Simulation summary

crystal, space group, theory, result
triclinic RbAsCl₃F, P1, PBEsol, conventional cell volume 180.2 Å³; number of formula units Z 1; volume per atom 30.04 Å³
trigonal AlSF, P3m1, r²SCAN, cell volume V 58.47 Å³; number of formula units Z 1; volume per atom 19.49 Å³